First-principles data

We ran r2SCAN+U on CoRh2GeO6 [R3, No. 146] and found that its Curie–Weiss temperature is -1.4 K. We ran r²SCAN on cesium thallium ruthenium fluoride (CsTlRuF6) [Imm2, No. 44] and found that its Curie–Weiss temperature is -0.77 K. When Na2V(CO3)(PO4) [P2_1, No. 4] is calculated with r2SCAN+U, the Curie–Weiss temperature is 1.3 K. We ran r²SCAN on Sc5Mg4Cu [P4/mmm] and found that its Curie–Weiss temperature is 59 K. We ran r²SCAN on Sc3Zr2In3 intermetallic [Immm, No. 71] and found that its Curie–Weiss temperature is 1.6 K. When palladium gold fluoride (PdAuF5) [P-1, No. 2] is calculated with r²SCAN, the Curie–Weiss temperature is -574 K. We ran r2SCAN+rVV10 on silver magnesium chloride (AgMg3Cl8) [C2/m, No. 12] and found that its Curie–Weiss temperature is -14 K. When vanadium platinum arsenide (V6PtAs) [Pm-3, No. 200] is calculated with r²SCAN, the Curie–Weiss temperature is 31 K. We ran r2SCAN+rVV10 on OsSe2Cl12 [Fdd2, No. 43] and found that its Curie–Weiss temperature is -6.4 K. We ran r2SCAN+U+rVV10 on Mn3TeO8 [C2/m, No. 12] and found that its Curie–Weiss temperature is 7.8 K. We ran r²SCAN on Ni2In-type dicobalt germanide and found that its Curie–Weiss temperature is 477 K. We ran r2SCAN+rVV10 on C12H32CuLi2O18 [P1, No. 1] and found that its Curie–Weiss temperature is -0.65 K.